Simulation summary

r2SCAN meta-GGA gives Sc4Au3Ge in R-3m a bulk modulus of 104 GPa.

r2SCAN meta-GGA gives tetragonal Mg₂NiAu₄ in I4/mmm, No. 139 a bulk modulus of 114 GPa.

r2SCAN meta-GGA gives monoclinic Au₂AsP₂ in C2/m, No. 12 a bulk modulus of 89 GPa.

r2SCAN meta-GGA gives tetragonal ditantalum silicide (Ta₂Si) in I4/mmm, No. 139 a bulk modulus of 206 GPa.

r2SCAN meta-GGA gives Ta4Nb4Pt in I4/mmm a bulk modulus of 206 GPa.

r2SCAN meta-GGA predicts that Y2Pd8As in P4/mmm has a bulk modulus of 143 GPa.

r2SCAN+U gives monoclinic Co₂(PO₄)Cl in C2/c, No. 15 a bulk modulus of 102 GPa.

r2SCAN meta-GGA gives orthorhombic CuGa₂AsSe₂ in Cmc2₁, No. 36 a bulk modulus of 64 GPa.

r2SCAN meta-GGA predicts that CaH4As2O8 in P-1 has a bulk modulus of 45 GPa.

r2SCAN+D3(BJ) predicts that orthorhombic ZrSO in Pnma, No. 62 has a bulk modulus of 115 GPa.

r2SCAN meta-GGA gives BaNiRh2 in R3m a bulk modulus of 83 GPa.

r2SCAN+rVV10 gives monoclinic cadmium diarsenide (CdAs₂) in P2₁/c, No. 14 a bulk modulus of 50 GPa.

r2SCAN meta-GGA predicts that tetragonal Hf₂Zr₆Pd₃Ag in P4/mmm, No. 123 has a bulk modulus of 126 GPa.

r2SCAN meta-GGA predicts that MgTaPt2 in P4/mmm has a bulk modulus of 179 GPa.

PET-OMat-S (machine-learned potential) gives tetragonal V₆Ga₂C in P4/mmm, No. 123 a bulk modulus of 176 GPa.

r2SCAN meta-GGA predicts that BaBi2Al2O7 in R32 has a bulk modulus of 57 GPa.

r2SCAN+D4 predicts that rhombohedral bismuth arsenide (BiAs) in R3m, No. 160 has a bulk modulus of 44 GPa.

r2SCAN meta-GGA predicts that OsIrSiP7 in Pc has a bulk modulus of 169 GPa.

GGA-PBEsol gives hexagonal niobium(II) sulfide (NbS) in P-6m2, No. 187 a bulk modulus of 199 GPa.

r2SCAN meta-GGA gives LaAuO in P4/nmm a bulk modulus of 80 GPa.

r2SCAN meta-GGA gives tetragonal MnMoAl in P4/nmm, No. 129 a bulk modulus of 196 GPa.

PET-OMat-S (machine-learned potential) predicts that hexagonal La₂Pd₃Zn₆ in P-62m, No. 189 has a bulk modulus of 71 GPa.

r2SCAN+rVV10 predicts that tetragonal CsYTe₄ in P4/nbm, No. 125 has a bulk modulus of 31 GPa.

r2SCAN+rVV10 predicts that orthorhombic dicesium telluride (Cs₂Te) in Pnma, No. 62 has a bulk modulus of 9 GPa.